Formula	Symmetry	Functional	Result
TaNiCo	P63/mmc, no. 194	MACE-MPA-0 (machine-learned potential)	Hill-averaged shear modulus GH 69.58 GPa; Young's modulus E in the Hill approximation 191.3 GPa; elastic constant C11 365.2 GPa; elastic constant C12 238.6 GPa; elastic constant C13 158.1 GPa; elastic constant C33 454.4 GPa
Sn3Si5C4Ge4	Cm, no. 8	PET-MAD-S 1.6 (machine-learned potential)	Hill-averaged shear modulus GH 62.60 GPa; Young's modulus E in the Hill approximation 156.9 GPa; ω_max(Γ) of the simulation cell 761.0 cm^-1; mixing energy relative to Si2CGe and Sn2CGe in the Pmc21 structure -12.41 meV atom⁻¹; Poisson's ratio (Voigt–Reuss–Hill average) 0.253; empirical Vickers hardness estimate 9.452 GPa